Pd3Ni3Ag2AuIn6 in R3
functional: r²SCAN+rVV10
unit cell volume (hexagonal axes): 799.5 Å³
number of formula units Z: 3

Hf3 Pb3 Pd2 in P6̄2m, #189
functional: DFT-HSE06
volume of the conventional unit cell (Z = 1): 169.5 Å³
volume per atom: 21.19 Å³

S1 Se1 Ta1 in P6₃mc, #186
functional: vdW-DF3-opt2
volume of the unit cell: 121.4 Å³
number of atoms in the cell: 6
volume per atom: 20.23 Å³

As1 C2 Hf4 S1 in P6̄m2, #187
functional: DFT-r2SCAN
unit cell volume: 122.7 Å³
number of atoms in the cell: 8
volume per atom: 15.33 Å³

K6LaSb3 in C2/m
functional: r²SCAN+rVV10
unit cell volume (40 atoms): 1629 Å³

Ga2 Se5 in C2/m, #12
functional: HSE06+D3
cell volume V: 326.3 Å³
number of atoms in the cell: 14

O1 Sc3 Sn1 in Pm3̄m, #221
functional: SCAN
conventional cell volume: 87.27 Å³
number of formula units Z: 1

Mo2CuAl in P4/mmm
functional: EAM (force field)
volume of the unit cell (Z = 1): 63.82 Å³

Mg1 Sb2 Sn2 in I4₁/amd, #141
functional: r²SCAN+rVV10
unit-cell volume (Z = 4): 690.4 Å³

Cd1 Li2 O4 Pb1 in Cmmm, #65
functional: DFT-PBEsol
volume of the unit cell: 182.4 Å³
number of formula units Z: 2
volume per atom: 11.40 Å³

Pb10 S9 Se1 in C2/m, #12
functional: DFT-PBEsol
volume of the conventional unit cell: 1038 Å³
number of formula units Z: 2

As1 Fe2 P1 Sr1 in I4mm, #107
functional: DFT-r2SCAN
unit-cell volume (Z = 2): 188.7 Å³
volume per atom: 18.87 Å³

Mo3Sn in P4/mmm
functional: AM05
volume of the unit cell (4 atoms): 65.14 Å³
volume per atom: 16.29 Å³

MgY3O in Pm-3m
functional: DFT-r2SCAN
unit cell volume (Z = 1): 113.0 Å³
volume per atom: 22.60 Å³

Ba1 O6 Ru1 Sr1 Ti1 in P4mm, #99
functional: DFT-PBE
unit cell volume: 126.9 Å³
number of atoms in the cell: 10
volume per atom: 12.69 Å³

Al1 In4 P4 Sb1 in Cm, #8
functional: DFT-PBEsol
remark: doubtful: it relaxed to a cell whose proportions differ from the given one's by over 8%
unit-cell volume: 520.1 Å³
number of formula units Z: 2
volume per atom: 26.01 Å³

Sc2YAlO6 in P-6m2
functional: DFT-PBEsol
unit cell volume: 121.8 Å³
number of formula units Z: 1

CsSbClF3 in I-42m
functional: r²SCAN+rVV10
unit cell volume (Z = 8): 1093 Å³
volume per atom: 22.78 Å³

Au1 Ni4 Yb1 in F4̄3m, #216
functional: DFT-r2SCAN
cell volume (Z = 4): 327.1 Å³
volume per atom: 13.63 Å³

Mg2La3LuO8 in Amm2
functional: DFT-r2SCAN
unit cell volume: 365.5 Å³
number of formula units Z: 2

Co1 Ge3 La1 in I4mm, #107
functional: PET-OMAD-S (machine-learned potential)
volume of the unit cell (10 atoms): 180.0 Å³
volume per atom: 18.00 Å³

F6 Th1 Tl2 in P6̄2m, #189
functional: r²SCAN+rVV10
cell volume V: 153.8 Å³
number of atoms in the cell: 9

Au1 Mg1 Nb1 in P6₃/mmc, #194
functional: DFT-r2SCAN
unit cell volume (Z = 2): 105.0 Å³
volume per atom: 17.50 Å³

Hf2 S3 Se5 Te2 in P1, #1
functional: r²SCAN+D3(BJ)
volume of the unit cell: 307.2 Å³
number of atoms in the cell: 12

Ca2 N1 Sb1 Zn1 in P4/mmm, #123
functional: optB86b-vdW
cell volume V: 99.37 Å³
number of atoms in the cell: 5
volume per atom: 19.87 Å³

Cd1 Hg1 S1 Te1 in R3m, #160
functional: DFT-HSE06
conventional cell volume (hexagonal axes): 727.2 Å³
number of atoms in the cell: 24

Cl6 Pd1 Tl2 in Fm3̄m, #225
functional: DFT-PBEsol
unit-cell volume (Z = 4): 893.1 Å³
volume per atom: 24.81 Å³

C8H12Cl2CuN6 in P21/c
functional: r²SCAN+rVV10
volume of the conventional unit cell: 612.5 Å³
number of formula units Z: 2
volume per atom: 10.56 Å³

Co1 Pd1 Si1 in P4/nmm, #129
functional: DFT-r2SCAN
volume of the unit cell (6 atoms): 75.18 Å³

Al1 Br4 Li1 in I4̄, #82
functional: DFT-r2SCAN
cell volume (Z = 2): 383.0 Å³
volume per atom: 31.92 Å³

LaLuS3 in P21/m
functional: DFT-PBE
conventional cell volume: 247.5 Å³
number of formula units Z: 2

Y2Si in Cmcm
functional: DFT-r2SCAN
volume of the conventional unit cell: 313.5 Å³
number of atoms in the cell: 12